Simulation summary

1. Zn2PoO3F2 (P-1): r2SCAN+rVV10 computed least direct gap 3.66 eV
2. HfC (hafnium carbide) (P63/mmc), (0001) face, 4.6 Å thick: WC (remark: doubtful: it includes the strain energy of another functional's geometry) surface energy 1.76 J/m2; vs experiment: HfC (phase not stated): mean surface energy = 2.13 J/m² (1723 K, multiphase equilibrium)
3. Ti-Rh-Cu compound Ti2RhCu (P4mm): r2SCAN mean Fermi velocity 2.761 10⁵ m/s, Drude plasma energy (mean over directions) 3.678 eV, Drude plasma energy (in the basal plane) 3.772 eV, Drude plasma energy (along c) 3.482 eV, resistivity times mean free path, ρλ (mean over directions) 12.10 10⁻¹⁶ Ω m², resistivity times mean free path, ρλ (in the basal plane) 11.53 10⁻¹⁶ Ω m²
4. calcium platinum arsenide CaPt3As (I4mm): r2SCAN volume 18.4 Å³/atom